First-principles data

ordered W<sub>0.5</sub>Mo<sub>0.5</sub>C (space group P-6m2)
functional: PBE
unit cell volume (4 atoms): 41.84 Å³

silver manganese thallium telluride (AgMn<sub>2</sub>TlTe<sub>4</sub>) (space group I-42m)
functional: SevenNet-l3i5 (machine-learned potential)
unit-cell volume: 541.5 Å³
number of atoms in the cell: 16

lithium palladium boride (Li<sub>2</sub>Pd<sub>3</sub>B) (space group P4<sub>3</sub>32)
functional: revPBE
unit cell volume: 323.5 Å³
number of formula units Z: 4

MnLi<sub>5</sub> intermetallic (space group Cmmm)
functional: HSE06
remark: not the ground state; doubtful: it relaxed to a cell whose proportions differ from the given one's by over 8%
conventional cell volume: 234.2 Å³
number of formula units Z: 2

calcium lead titanium oxide (Ca<sub>2</sub>PbTiO<sub>6</sub>) (space group P2<sub>1</sub>/c)
functional: r2SCAN
unit cell volume: 247.0 Å³
number of formula units Z: 2

B<sub>6</sub>Sb<sub>5</sub>P (space group P31m)
functional: PET-OMat-S+D3(BJ) (machine-learned potential)
cell volume V (12 atoms): 198.9 Å³
volume per atom: 16.58 Å³

BaEuMg<sub>2</sub>Ag<sub>2</sub> intermetallic (space group Pmn2<sub>1</sub>)
functional: PBE
volume of the conventional unit cell: 345.4 Å³
number of formula units Z: 2

CrScSr<sub>2</sub>AsO<sub>3</sub> (space group P4/nmm)
functional: r2SCAN
cell volume: 266.7 Å³
number of formula units Z: 2

hafnium carbide (Hf<sub>8</sub>C<sub>5</sub>) (space group R-3m)
functional: SevenNet-l3i5 (machine-learned potential)
cell volume (hexagonal axes): 605.4 Å³
number of formula units Z: 3

lithium iridium oxide (LiIrO<sub>2</sub>) (space group P-3m1)
functional: SevenNet-l3i5 (machine-learned potential)
unit cell volume (4 atoms): 41.90 Å³

scandium silver indium oxide (ScAg<sub>2</sub>InO<sub>4</sub>) (space group P-3m1)
functional: HSE06
unit cell volume (8 atoms): 114.6 Å³

LiGe<sub>4</sub>P<sub>3</sub> (space group Amm2)
functional: PBE
unit cell volume: 345.1 Å³
number of atoms in the cell: 16

Ba<sub>3</sub>BO<sub>3</sub>P (space group P6<sub>3</sub>/mmc)
functional: r²SCAN+rVV10
cell volume: 352.6 Å³
number of formula units Z: 2

NbTiBaNaO<sub>6</sub> (space group F-43m)
functional: PBEsol
unit cell volume: 495.3 Å³
number of formula units Z: 4

Al5GaPAs2Sb3 (space group Cm)
functional: SevenNet-0 (machine-learned potential)
conventional cell volume (24 atoms): 624.3 Å³

iridium mercury silicide (Ir<sub>4</sub>Hg<sub>3</sub>Si) (space group I4/mmm)
functional: optB88-vdW
volume of the unit cell (16 atoms): 267.4 Å³
volume per atom: 16.71 Å³